Computed values

Formula, Space group, Method, Remark, Result
Co4Nb3V, I4/mmm, r²SCAN, -, cell volume V 212.3 Å³; number of formula units Z 2
AcOs, "Cmcm, #63", PBE, -, volume of the conventional unit cell (8 atoms) 234.5 Å³
KIn2AlCl6, "P-3m1, #164", r²SCAN+rVV10, -, volume of the unit cell 313.3 Å³; number of atoms in the cell 10
Al2SnGeO7, "Cm, #8", r²SCAN, -, unit cell volume 253.4 Å³; number of formula units Z 2; volume per atom 11.52 Å³
La2PbSnO6, "R-3, #148", rSCAN, -, unit cell volume (hexagonal axes) 478.2 Å³; number of formula units Z 3
AuPd2In3, "P4/mmm, #123", PET-MAD-S 1.6 (machine-learned potential), -, unit cell volume (6 atoms) 109.7 Å³
CaLiBi, "P63/mmc, #194", PBEsol, -, volume of the unit cell 151.3 Å³; number of atoms in the cell 6
Cs2CaS2O8, "R-3m, #166", LDA, -, unit cell volume (hexagonal axes) 575.7 Å³; number of formula units Z 3
LiAlI4, "I-4, #82", r²SCAN+D3(BJ), -, volume of the conventional unit cell (Z = 2) 468.0 Å³
V2MnRu3, "P4/mmm, #123", PBEsol, not the ground state, volume of the unit cell 78.89 Å³; number of formula units Z 1
IrF4, "P21/c, #14", r²SCAN+rVV10, -, unit cell volume (10 atoms) 120.0 Å³
Ti5CrRu6, "Immm, #71", r²SCAN, -, cell volume 342.0 Å³; number of atoms in the cell 24
Sn5Si7, "Cm, #8", PBEsol, -, cell volume 611.7 Å³; number of formula units Z 2
TaTiNb5V5, P2/m, r²SCAN, -, cell volume 192.5 Å³; number of formula units Z 1
MgCdHgZnS4, "Pm, #6", r²SCAN, -, unit cell volume 186.2 Å³; number of formula units Z 1
B1 AlN, -, r²SCAN, -, cell volume V (Z = 4) 65.84 Å³
MoP, "P-6m2, #187", r²SCAN, -, conventional cell volume (Z = 1) 28.85 Å³; volume per atom 14.43 Å³
Li4PtZnGe2, "R3m, #160", r²SCAN, -, "cell volume V (hexagonal axes, Z = 3) 333.8 Å³"
Ca4ZnO5, "I4, #79", HSE06, -, cell volume (20 atoms) 261.2 Å³
Sc2CoIn8, P4/mmm, PBEsol, -, conventional cell volume 231.5 Å³; number of formula units Z 1
Cd2V2O7, Fd-3m, r²SCAN, -, unit cell volume (Z = 8) 977.7 Å³
half-Heusler LiZnAs, "F-43m, #216", PBE, -, cell volume V 212.3 Å³; number of atoms in the cell 12; volume per atom 17.69 Å³
Si2GeSb4, P21/m, PBE, -, volume of the unit cell 469.8 Å³; number of atoms in the cell 14
RbGeP, R3m, WC, -, "unit cell volume (hexagonal axes, Z = 3) 236.9 Å³; volume per atom 26.32 Å³"
BaTi2Nb2O6, "P4/mmm, #123", HSE06, -, volume of the conventional unit cell (Z = 1) 136.2 Å³; volume per atom 12.38 Å³
CoRhGe2, "P21/m, #11", r²SCAN, -, unit-cell volume (8 atoms) 113.2 Å³
PbCu2O2, "C2/c, #15", r²SCANh, -, volume of the conventional unit cell (20 atoms) 301.2 Å³
SrCaAuZn3, "Cm, #8", PET-OMat-S (machine-learned potential), -, conventional cell volume 276.9 Å³; number of formula units Z 2
TiGa2Al, "I4/mmm, #139", PBEsol, -, unit cell volume 121.2 Å³; number of formula units Z 2
W2SiGe, "C2/m, #12", optB88-vdW, -, cell volume 123.7 Å³; number of formula units Z 2
FePt3Ni3, "R3m, #160", EAM (force field), -, "volume of the conventional unit cell (hexagonal axes, Z = 3) 265.1 Å³; volume per atom 12.62 Å³"
Ti6CuRhPt4, "Pmmm, #47", r²SCAN, -, cell volume 179.8 Å³; number of atoms in the cell 12